* HfMnMg2O6 (space group R3, no. 146): r²SCAN+U manganese site moment 2.65 Bohr magnetons
* MnNiAg2O4 (space group P2/c, no. 13): r²SCAN+U volume magnetization μ0M 0.00 T, energetic preference for ferromagnetism over the lowest-lying alternative ordering -13 meV per magnetic atom
* InLaSr2Se4 (space group P2/m, no. 10): r²SCAN+rVV10 ⟨V_Bader⟩(Sr) 19.8 Å^3, ⟨V_Bader⟩(La) 22.9 Å^3, ⟨V_Bader⟩(In) 27.7 Å^3, ⟨V_Bader⟩(Se) 38.4 Å^3
* UNaRbBr6 (space group P-31c, no. 163): r²SCAN+U effective density of states in the valence band at 300 K 1.2e+21 cm⁻³, energy separation to the next valence band of the same spin 0.00 eV, ΔE to VB top of opposite spin 0.87 eV
* Zr2Ni2AlSb (space group I-42d): DFT (r2SCAN) Zr 4d orbital occupancy per atom 3.1, DOS-weighted average of E − E_VBM over occupied Zr 4d states -1.89 eV, Ni 3d orbital occupancy per atom 8.8, DOS-weighted average of E − E_VBM over occupied Ni 3d states -1.96 eV, Al 3p orbital occupancy per atom 2.5, DOS-weighted average of E − E_VBM over occupied Al 3p states -1.67 eV
* CoIn2Ga6 (space group Fm-3m): r²SCAN, with independent particles film extinction coefficient at 193 nm 2.22, index of refraction of the film at 193 nm 0.31
* Bi2O2S (space group Pnnm, no. 58), (110) slab, Bi termination above O, from the bulk band edges: hybrid DFT (HSE06) surface ionization potential 5.0 eV
* Al8Fe4Nb (space group I4/mmm, no. 139), j: 0.4, double counting: fixed, bands: pbesol, kelvin: 600: PBEsol+DMFT at 600 K with J = 0.4 eV and a fixed double counting magnetic-ion character at the poorer band edge in DMFT, set to 0 if gapless or if a wide band determines the gap 0.00 %